Simulation summary

Calculations on orthorhombic Au2GaLa (Cmcm, orthorhombic) with PBE yield a unit-cell volume (16 atoms) of 349.4 Å³. With r2SCAN, we obtain for cubic AlMoPt (F-43m, cubic) a volume of the unit cell of 212.9 Å³ and a number of atoms in the cell of 12. With r2SCAN+rVV10, we obtain for trigonal As2CoO6 (P-31m, trigonal) (remark: not the ground state) a cell volume of 87.89 Å³ and a number of formula units Z of 1. Calculations on orthorhombic F8HfNa3 (Cmcm, orthorhombic) with PET-OMAD-S (machine-learned potential) yield a unit cell volume of 750.2 Å³ and a number of atoms in the cell of 48.